First-principles data

MoRh6Si in P4/mmm
functional: r²SCAN+SOC
conventional cell volume: 109.3 Å³
number of atoms in the cell: 8

MnFe2Pt3Ni6 in Pmm2, no. 25
functional: DFT (PBEsol)
conventional cell volume (Z = 1): 144.0 Å³
volume per atom: 12.00 Å³

SnSiO4 in F222, no. 22
functional: rigid-ion Morse (force field)
conventional cell volume: 874.0 Å³
number of formula units Z: 8
volume per atom: 18.21 Å³

PrPtSb in P63mc, no. 186
functional: r2SCAN meta-GGA
conventional cell volume (Z = 2): 148.8 Å³

CGeSi3 in R3m, no. 160
functional: DFT (PBEsol)
conventional cell volume (hexagonal axes): 487.5 Å³
number of formula units Z: 6
volume per atom: 16.25 Å³

Mg3WN4 in Pmn21
functional: r²SCAN+rVV10
conventional cell volume: 615.8 Å³
number of formula units Z: 6
volume per atom: 12.83 Å³

PbBiO2Cl in Cmcm, no. 63
functional: HSE06 hybrid DFT
conventional cell volume (Z = 4): 396.8 Å³

FeN in I4/mmm
functional: DFT (PBEsol)
conventional cell volume (4 atoms): 32.31 Å³

GeSi3O8 in C2/m, no. 12
functional: SevenNet-l3i5 (machine-learned potential)
conventional cell volume: 201.5 Å³
number of formula units Z: 2
volume per atom: 8.394 Å³

ordered NbSe0.5S0.5 in P-6m2, no. 187
functional: PET-MAD-S 1.6 (machine-learned potential)
conventional cell volume: 66.37 Å³
number of atoms in the cell: 4
volume per atom: 16.59 Å³

Fe3O4 in I41/amd, no. 141
functional: r²SCAN+U
conventional cell volume: 306.3 Å³
number of atoms in the cell: 28
volume per atom: 10.94 Å³

Ge in R-3m
functional: HSE06 hybrid DFT
conventional cell volume (hexagonal axes): 57.69 Å³
number of atoms in the cell: 3
volume per atom: 19.23 Å³

Tl2ZrF6 in P-3m1, no. 164
functional: vdW-DF2
conventional cell volume (9 atoms): 162.2 Å³

diaspore-type HGaO2
functional: DFT (PBEsol)
conventional cell volume: 130.4 Å³
number of atoms in the cell: 16

ZnAl in R-3m, no. 166
functional: PBE+D3
conventional cell volume (hexagonal axes): 91.15 Å³
number of formula units Z: 3
volume per atom: 15.19 Å³

Ti(HPO3)2 in P-3
functional: r²SCAN+U+rVV10
conventional cell volume: 125.2 Å³
number of formula units Z: 1

OsGa31Sb8As24 in Cm, no. 8
functional: r²SCAN+rVV10
conventional cell volume: 3059 Å³
number of atoms in the cell: 128

Lu3Sc2N5 in R-3m
functional: DFT (PBE)
conventional cell volume (hexagonal axes): 380.0 Å³
number of atoms in the cell: 30

Ba2Sr8Ir in C2/m, no. 12
functional: r2SCAN meta-GGA
conventional cell volume: 1206 Å³
number of atoms in the cell: 22
volume per atom: 54.83 Å³

Lu3RhO6 in R-3, no. 148
functional: r²SCAN+rVV10
conventional cell volume (hexagonal axes, 60 atoms): 780.6 Å³

Ga2O2Se in Cmc21, no. 36
functional: r²SCAN+D4
conventional cell volume (Z = 4): 328.2 Å³
volume per atom: 16.41 Å³

SbSCl in Pna21, no. 33
functional: r²SCAN+D4
conventional cell volume (12 atoms): 308.9 Å³

Zr2PtPd3Si4 in P-4m2, no. 115
functional: AM05
conventional cell volume (Z = 1): 156.9 Å³

KSe in P63/mmc, no. 194
functional: PET-OMat-S (machine-learned potential)
conventional cell volume: 282.7 Å³
number of atoms in the cell: 8